At the r2SCAN meta-GGA level, B5BeZr3 (P-62m) shows a modulus of rigidity (G) of 218 GPa and a Young modulus of 491 GPa. According to r2SCAN meta-GGA, CoCuPt2Ti2Zn2 (P-4m2) has a product of resistivity and electron mean free path along the least favourable axis of 15.1 ×10⁻¹⁶ Ω m². According to r2SCAN meta-GGA, Hf2CrPd (P4/mmm) has a spectral width of the hyperbolic regime of 0.00 eV and a mean imaginary dielectric constant ε₂ due to interband transitions at wavelengths of 800 to 2500 nm of 32. According to PBEsol+DMFT at 600 K with a fixed double counting, Co2Pd2Te (Fdd2) (double counting: fixed, bands: pbesol, kelvin: 600) has a magnetic-ion character at the poorer band edge in DMFT, set to 0 if gapless or if a wide band determines the gap of 0.00 %. At the r2SCAN meta-GGA level, Cr6HfP4 (P-6m2) shows a magnetic moment per atom of 0.1 μ_B/atom. At the r2SCAN+rVV10 level, glassy Ge24Te44S32 (at.%) (remark: a learned potential made the glass; the alloy has partly unmixed) shows a volumetric mass density of 4.39 g/cm³. According to r2SCAN meta-GGA, AuFeRh (Cmcm) has a magnetic moment on the iron atom of 3.32 μ_B, a magnetic moment on the rhodium atom of 0.85 μ_B and a magnetic moment on the gold atom of 0.08 μ_B. According to r2SCAN meta-GGA, GeMg2Pb3Se8Sn2 (C2/m) has a V/N of 26 Å3/atom. According to r2SCAN+U, Cl2Cs2MnO6V2 (Cmm2) has an O 2p electron count per atom (filled states) of 4.8, a mean energy of the filled oxygen 2p states measured from the valence band edge of -3.20 eV, a Cl 3p electron count per atom (filled states) of 5.7 and a mean energy of the filled chlorine 3p states measured from the valence band edge of -1.58 eV. According to Boltzmann equation in PET-MAD, on a structure that the potential relaxed and DFT didn't, PtRu3Sb10Te2 (P1) (temperature: 300, grain: 50) has a coherence (tunnelling) conductivity normalised to total κL at 300 K (BTE, MLIP force constants) of 0.92 %, a proportion of heat-carrying phonon scattering due to 4-phonon interactions at 300 K (Peierls-Boltzmann equation, machine-learning force field) of 3.1 %, a κ-weighted median phonon MFP (MLIP, BTE, 300 K) of 176.3 nm, a MLIP lattice thermal conductivity in the a direction at 300 K from the phonon BTE of 8.80 W/(m K), a MLIP-based phonon thermal conductivity in the b direction at 300 K from Boltzmann transport theory of 8.77 W/(m K) and a κL,c(300 K) from MLIP + phonon BTE of 8.91 W/(m K). At the r2SCAN meta-GGA level, V_Li× in Li3NbO4 (I-43m) (Li-rich) shows an E_form of 5.4 eV. At the r2SCAN shifted to the HSE06 gap level, Li2CuP4O12 (P-1) shows a RI at 589 nm (vibration direction 52° from a) of 1.54, a n (λ = 589 nm, E at 47° to c) of 1.59 and a RI at 589 nm (vibration direction 38° from a) of 1.64.